Calculated properties

Q: What does DFT (r2SCAN) give for Ba3Au [P4/mmm]?
A: The 5p orbital population per Ba atom (occupied states) is 6.0, the barium 5p band centre (filled states only, Fermi level at zero) is -14.57 eV, the 5d orbital population per Au atom (occupied states) is 9.8 and the gold 5d band centre (filled states only, Fermi level at zero) is -4.48 eV.